DFT results

Within r²SCAN+rVV10, Se3Zr2 in #12 is found to have a unit-cell volume (Z = 4) of 457.6 Å³.

Within DFT-PBE, BrNi2P in #156 is found to have a volume of the unit cell (Z = 1) of 72.74 Å³.

AsI6P in #146 was studied in r²SCAN+rVV10, where its cell volume (hexagonal axes) equals 957.6 Å³ and its number of atoms in the cell equals 24.

BeHgS3Zn in #44 was studied in DFT-PBEsol, where its volume of the conventional unit cell (12 atoms) equals 229.8 Å³ and its volume per atom equals 19.15 Å³.

RaNiOsO6 in P312 was studied in r²SCAN+U, where its cell volume (9 atoms) equals 137.6 Å³.

Within vdW-DF-cx, Pb2ZrNbO6 in I4mm is found to have a cell volume V of 276.8 Å³ and a number of atoms in the cell of 20.

C2TiV in #166 was studied in DFT-r2SCAN, where its volume of the unit cell (hexagonal axes) equals 113.6 Å³ and its number of formula units Z equals 3.

Co2PtAl3 in Cmmm was studied in DFT-HSE06, where its volume of the unit cell (12 atoms) equals 147.3 Å³.

C2MoSiTi2 in #187 was studied in DFT-r2SCAN, where its conventional cell volume (12 atoms) equals 142.6 Å³ and its volume per atom equals 11.88 Å³.

CsClF4 in Immm was studied in r²SCAN+rVV10, where its unit cell volume (24 atoms) equals 429.4 Å³.

Pt3S8Sn in #164 was studied in GFN1-xTB (tight binding) (remark: doubtful: it relaxed to a cell whose proportions differ from the given one's by over 8%), where its volume of the unit cell equals 199.3 Å³ and its number of atoms in the cell equals 12.

Within PET-OMat-S (machine-learned potential), AlCoNbRu in #216 is found to have a volume of the conventional unit cell (Z = 4) of 227.4 Å³.

Within SevenNet-0 (machine-learned potential), LaSb2Zn2Zr in #164 is found to have a volume of the unit cell of 145.9 Å³ and a number of formula units Z of 1.

Within DFT-r2SCAN, Ga2MgRu in #63 is found to have a unit cell volume (16 atoms) of 258.4 Å³.

CoPb2 in I4/mcm was studied in SevenNet-0 (machine-learned potential), where its unit cell volume equals 257.7 Å³ and its number of atoms in the cell equals 12.

Within rVV10, GaSe in C2/m is found to have a conventional cell volume (Z = 12) of 613.4 Å³.

Within DFT-PBE, Be3Cs2S4 in #21 is found to have a unit-cell volume (18 atoms) of 393.3 Å³.

Within PBEsol+D3(BJ), Cd4MgS2Se3 in #5 is found to have a unit-cell volume of 519.8 Å³, a number of formula units Z of 2 and a volume per atom of 25.99 Å³.

AlMo4W3 in #3 was studied in DFT-PBEsol, where its volume of the unit cell equals 123.1 Å³ and its number of formula units Z equals 1.

InMgPt in #216 was studied in MS2, where its volume of the conventional unit cell equals 249.0 Å³ and its number of atoms in the cell equals 12.

Within optPBE-vdW, GaTiZn in #187 is found to have a volume of the conventional unit cell of 46.80 Å³ and a number of formula units Z of 1.

MoSi4W in #129 was studied in SevenNet-l3i5 (machine-learned potential), where its unit cell volume equals 163.7 Å³ and its number of atoms in the cell equals 12.

Within DFT-HSE06, Ti4NiPt3Ge4 in P-43m is found to have a volume of the conventional unit cell of 200.7 Å³, a number of formula units Z of 1 and a volume per atom of 16.73 Å³.

CaAl2O(BO3)2 in R-3c was studied in DFT-r2SCAN, where its conventional cell volume (hexagonal axes, Z = 6) equals 939.6 Å³ and its volume per atom equals 13.05 Å³.